Within r2SCAN, AgV3O8 (P21/m) (remark: has imaginary modes) is found to have a high-frequency dielectric constant of 6.14, an optical index n of 2.48, a linear birefringence of 0.438, a normal-incidence reflectivity from ε_∞ of 0.181, an electronic polarizability α_e of 22.5 Å³ per formula unit and a maximum polar-mode LO frequency ω_LO of 1018 cm^-1.
CuP4O11 (P-1) was studied in HSE06, where its calculated E_g^dir equals 4.72 eV.
Within r2SCAN, Pd3PtAl4 (R3) is found to have a bare conduction-electron plasma energy E_p of 3.68 eV, a minimum Drude plasma frequency over polarization directions of 3.57 eV, a lowest plasmon frequency of 19.25 eV, a −ε_1/ε_2 at 633 nm of 0.24, an α_s (opaque sample) of 45 % and a visible light transmission (VLT) through a 10 nm film of 33 %.
A 2D form of ordered GeS0.25Se0.75 (Cmc21) (2-layer-thick film) was studied in r2SCAN+rVV10, where its energy of cleavage equals 0.48 J m-2.
Within SevenNet-0 (machine-learned potential), Sr5CaAg4Zn2 (C2/m) is found to have a wavenumber of the lowest-lying optical phonon at the Brillouin zone centre (negative if imaginary) of 23.28 cm^-1.
The iron-tin pair (Fe_Ga–Sn_Ga) in GaN was studied in HSE06, where its defect magnetic moment μ in the q = +1 state equals 5 μB and its defect magnetic moment μ in the q = 0 state equals 4 μB.
Within r2SCAN+rVV10, MnInAlTe4 (I-4) (at 300 K) is found to have a lattice thermal conductivity of 3.5 W/(m·K), a k_L (no isotope scattering) of 3.6 W/(m·K), a polycrystalline lattice thermal conductivity (100 nm grain size) of 1.9 W/(m·K), a lattice thermal diffusivity (D_lat) of 3.0 mm²/s, a volumetric heat capacity at constant volume of 1.19 MJ/(m³ K) and a heat-capacity-weighted anharmonic linewidth-to-frequency ratio in percent of 1.2.
Within r2SCAN, Ga4AlP2As3 (Imm2) (+1.2% (010) biaxial strain) is found to have a strong optical absorption onset E_onset at 10 μm⁻¹ of 2.440 eV, a reflectivity at 589 nm of 33.83 %, an index of refraction at 589 nm of 3.771, an index of refraction at 193 nm of 1.377 and a k (193 nm) of 2.804.
BaSeS2 (P-421m) was studied in r2SCAN+rVV10 and r2SCAN, where its main Raman peak position equals 363 cm^-1, its area percentage of the strongest Raman peak equals 40, its scattering efficiency of the most intense Raman band equals 4100 ×10⁻⁹ per cm per sr, its Raman efficiency summed over all modes equals 10000 ×10⁻⁹ per cm per sr and its average high-frequency dielectric constant ε_∞ equals 6.30.
Rb4CaBr6 (R-3c) was studied in r2SCAN+rVV10, where its c_v at 298 K equals 0.313 J g⁻¹ K⁻¹.
Rb2EuI4 (Pbam) was studied in r2SCAN+rVV10, where its electron effective mass along the c axis equals 0.30 m_0, its m_e* along a equals 0.87 m_0 and its electron effective mass along b equals 0.91 m_0.
Within HSE06, CsCo2PuBr8 (R-3) is found to have a calculated band gap of 3.06 eV.